Computed values

Q: What does r2SCAN+D4 give for CCl₂F₂ in Fdd2?
A: The net magnetic moment μ is 0.00 Bohr magnetons per atom.

Q: What does DFT-r2SCAN give for Fe3S8 in R-3?
A: The logarithmic volume derivative of the magnetic moment is 0.42 and the B is 106 GPa.

Task: estimate the r2SCAN+rVV10 result for LiI·2H₂O in P1̄.
Answer: electron effective mass m* 0.40 mₑ

Q: What does r2SCAN with spin-orbit coupling give for GaY₂As in Cmcm?
A: The E_inv (r2SCAN, negative for inverted bands) is -2.23 eV.

Task: estimate the DFT-r2SCAN result for Zn₅Pt₄Ba₂ in Fmmm.
Answer: real part of the relative permittivity at 633 nm -3.4 and imaginary part of the dielectric function at 633 nm 18

Q: What does r2SCAN+rVV10 give for GaYNa₂I₆ in R3?
A: The main component Vzz of the EFG tensor at Y is -0.163 ×10²¹ V/m², the Y quadrupolar asymmetry parameter ηQ is 0.00, the main component Vzz of the EFG tensor at Ga is 0.137 ×10²¹ V/m², the Ga quadrupolar asymmetry parameter ηQ is 0.00, the magnitude of CQ(Ga) is 0.567 MHz and the highest nuclear quadrupole resonance frequency of gallium is 0.283 MHz.

Task: estimate the DFT-PBEsol result for Al₃P₂As in Cm (remark: doubtful).
Answer: electron effective mass m* 0.32 mₑ

Q: What does DFT-r2SCAN give for CuO in P4₂/mmc (in the unit cell of PdO)?
A: The computed VBM–CBM gap is 0.00 eV.

Q: What does DFT-r2SCAN give for AuZr₂As₄ in P4̄m2 (remark: without LO-TO splitting)?
A: The highest Γ-point phonon frequency is 221 cm⁻¹.

Q: What does DFT-r2SCAN give for Zn₃CoZr₄ in P4/mmm?
A: The Zr 4d orbital occupancy per atom is 3.5, the occupied Zr 4d band centre relative to EF is -1.74 eV, the Co 3d orbital occupancy per atom is 7.7, the occupied Co 3d band centre relative to EF is -2.35 eV, the Zn 3d orbital occupancy per atom is 9.9 and the occupied Zn 3d band centre relative to EF is -7.22 eV.

Task: estimate the DFT-r2SCAN result for Nb₂HfMgN₄ in P2/m.
Answer: G-modulus 151 GPa, elastic modulus 383 GPa, Poisson's ratio 0.26, crystallographic density Dx 8.58 g cm⁻³, B 270 GPa and universal anisotropic index 0.65

Task: estimate the r2SCAN+rVV10 with HSE06 band edges result for a film of rhombohedral InSe(0001) on tetragonal MgSiAs₂(100).
Answer: valence-band offset (film minus the substrate) -0.52 eV and conduction-band offset (film minus the substrate) -1.15 eV